Computed values

r2SCAN+rVV10 predicts that vanadyl arsenate (VO(AsO4)) (P2_1/c, no. 14) has a ΔE_f of -1.9 eV/atom. r2SCAN+rVV10 gives Cs2CaCu2Cl6 (C2/m, no. 12) an occupation n_5p per Cs atom of 6.0, a cesium 5p band centre (filled states only, valence band top at zero) of -8.08 eV, an occupation n_3d per Cu atom of 9.8, a copper 3d band centre (filled states only, valence band top at zero) of -0.81 eV, an occupation n_3p per Cl atom of 5.7 and a chlorine 3p band centre (filled states only, valence band top at zero) of -3.56 eV. r2SCAN with spin–orbit coupling predicts that Mn2Co4Sn2C (I4/mmm, no. 139) has an orbital moment μ_L of Co for spins parallel to the c axis of 0.030 Bohr magnetons, an orbital moment μ_L of Co for spins parallel to the a axis of 0.047 Bohr magnetons and an orbital moment μ_L of C for spins parallel to the a axis of 0.002 Bohr magnetons. r2SCAN+rVV10 with HSE06 band edges predicts that Pt(111) deposited on YAlO3(001) (orthorhombic perovskite type) has an n-type Schottky barrier of 4.16 eV. r2SCAN meta-GGA gives WIrPt (Imm2, no. 44) a ΔE_f of -0.3 eV/atom. r2SCAN+DMFT at 600 K with a fixed double counting, paramagnetic predicts that Fe5Co3 (Im-3m, no. 229) has an energy gap from paramagnetic DMFT of 0.0 eV, a largest DMFT instantaneous local moment m_inst along the spin quantisation axis of 2.57 Bohr magnetons and a largest persistent on-site moment along one axis in the paramagnetic DMFT solution of 2.23 Bohr magnetons. r2SCAN+U predicts that NiSn(BO3)2 (R-3, no. 148) has a C15 of -9.0 GPa. r2SCAN+U predicts that SrMnO(BO3) (Pnma, no. 62) has a convex hull distance ΔE_hull of 0.0 meV per atom and a density ρ of 4.36 g/cm^3.